First-principles data

Formula; Symmetry; Functional; Result
monoclinic HfCs2I4Br2; C2/m; r²SCAN+rVV10; cell volume V (18 atoms) 730.1 Å³
monoclinic TiGeSi; C2/m; PBEsol; "cell volume V 176.9 Å³; number of atoms in the cell 12; volume per atom 14.75 Å³"
hexagonal TiCs2Ge3O9; P6_3/m; r²SCAN+rVV10; cell volume V (Z = 2) 462.6 Å³
tetragonal AlCo2W; P4/mmm; LDA; cell volume V (Z = 1) 46.64 Å³
trigonal WTaSi2C4; P3m1; rev-vdW-DF2; "cell volume V 95.27 Å³; number of formula units Z 1"
orthorhombic Al3Fe2Mn; Pmmm; r²SCAN; "cell volume V 78.90 Å³; number of formula units Z 1"
orthorhombic Hf4Si3Ge; Pmm2; MS-B86bl; "cell volume V 160.5 Å³; number of atoms in the cell 8"
MnP-type NiSi; -; PBE; "cell volume V 97.81 Å³; number of formula units Z 4"